Formula	Symmetry	Method	Result
Ba2(PO4)Br	Pbcm	r2SCAN+rVV10	volume of the unit cell 606.1 Å³; number of atoms in the cell 32
KSr2BiO5	Immm	DFT (PBEsol)	volume of the unit cell (Z = 2) 303.0 Å³
Ac2Ti2O7	Cmc21	DFT (r2SCAN)	volume of the unit cell 585.6 Å³; number of atoms in the cell 44
La2AlI3	P2_1/c	DFT (r2SCAN)	volume of the unit cell 892.1 Å³; number of formula units Z 4; volume per atom 37.17 Å³
CuPt-ordered InAlP2	-	DFT (PBEsol)	volume of the unit cell (hexagonal axes) 273.7 Å³; number of formula units Z 3
Ag2VI3O11	Pbca	DFT (PBEsol)	volume of the unit cell (Z = 8) 1877 Å³
In2TeSe	R3m	DFT-LDA	volume of the unit cell (hexagonal axes, 12 atoms) 373.0 Å³
zircon-type LaVO4	-	TPSS	volume of the unit cell (Z = 4) 371.1 Å³
BaAlF6	Fm-3m	DFT (r2SCAN)	volume of the unit cell (Z = 4) 677.2 Å³; volume per atom 21.16 Å³
wurtzite ZnO	P63mc	r2SCAN+D4	volume of the unit cell (Z = 2) 47.13 Å³; volume per atom 11.78 Å³
In5AlSb6	R3	DFT (PBEsol)	volume of the unit cell (hexagonal axes) 1210 Å³; number of atoms in the cell 36; volume per atom 33.60 Å³
Xe	P6_3/mmc	SevenNet-l3i5+D3(BJ) (machine-learned potential)	volume of the unit cell 124.8 Å³; number of atoms in the cell 2; volume per atom 62.41 Å³
Si3C2Ge	P3m1	PET-OMat-S (machine-learned potential)	volume of the unit cell 78.99 Å³; number of formula units Z 1
LaAuSn	P-6m2	DFT (r2SCAN)	volume of the unit cell (3 atoms) 80.31 Å³
Cr3Si-type V3Pt	-	MACE-MPA-0 (machine-learned potential)	volume of the unit cell 111.1 Å³; number of formula units Z 2
zinc-blende CoN	-	DFT (PBEsol)	volume of the unit cell 74.78 Å³; number of atoms in the cell 8; volume per atom 9.347 Å³